Calculated properties

## Br3Hg3Sb2Tl (Pbcm)
r2SCAN+rVV10 results
computed smallest valence-to-conduction band separation at the same k-point: 1.27 eV
computed Eg^SOC: 1.19 eV

## Fm-3m TiN(100) on Pnnm RuP2(101)
r2SCAN+rVV10 results
remark: this method failed a lab check: work of separation
work of separation W_sep: 1.89 J m-2

## Al3N4Sc (R3m), (11-20)-plane biaxial strain: -1.5%
LDA results
conduction-band effective mass: 0.98 m_e

## I-42d CuAlSe2(101) on I-42d CuInS2(101)
r2SCAN+rVV10 results
work of separation W_sep: 1.38 J m-2
shortest distance across the interface: 2.25 Å
potential step due to the interface dipole: -0.191 eV

## AlLaMg (P6_3mc)
r2SCAN results
shortest Mg–Al bond length: 2.88 Å
shortest La–Al bond length: 3.29 Å

## Li2MgSi (P-43m)
r2SCAN results
highest electromechanical coupling k² in the thickness-shear mode: 0.2 %
maximum clamped-film piezoelectric constant e31,f: 0.16 C/m2
maximum energy harvesting figure of merit: 0.11 GPa

## Ni2TeY6 (Immm)
r2SCAN results
DOS at EF with SOC: 0.79 per eV per atom

## AgCuGa2Se4 (I-4), Cu_{Ag}, at the chemical potential limit most favorable to the defect
r2SCAN with HSE06 band edges results
formation energy (charge 0, Fermi level at VBM): -0.03 eV

## C2Mg3O7 (I-42m)
r2SCAN results
compression modulus: 78 GPa

## La4PdPt3Si4 (C2), (001)-plane biaxial strain: -1%
r2SCAN results
d_max from La to its first coordination shell: 3.316 Å
out-of-plane strain ε⊥ for the (001) orientation: 1.087 %

## orthorhombic O12W3Y2(011) surface, terminated by 2 O (out of 3 O), with W (out of WO), O (out of WO), O, O, O, O, O (out of 3 O), O, Y2W2, 6 O, Y2W2, O, 3 O, O, O, O, O, WO, WO, O, O, O, O, 3 O and O beneath, from the bulk band edges
HSE06 results
surface electron affinity (EA): 3.19 eV

## YCrOTe2 (C2/m), at 600 K
r2SCAN results
median velocity of phonons carrying heat along the best-conducting direction: 1.6 km/s
median lifetime of phonons carrying heat along the best-conducting direction: 4.5 ps

## CaIrO4 (P2_1)
r2SCAN results
remark: may be too low, without LO-TO splitting
maximum phonon frequency: 773 1/cm

## C2GaNb3 (P6_3/mmc), Zr_{Nb} (3-fold site), substitution level 1/24
r2SCAN results
ΔE_sub: -0.44 eV

## CsO19P5V3 (Cm)
r2SCAN+U results
net magnetization: 0.11 μB per atom

## CaP2Rh3 (C2/m)
r2SCAN results
interband contribution to ε2 at 0.5 eV: 37
interband contribution to ε2 at 0.75 eV: 38
interband contribution to ε2 at 1 eV: 34
interband contribution to ε2 at 1.25 eV: 29
interband contribution to ε2 at 1.5 eV: 28
interband contribution to ε2 at 2 eV: 21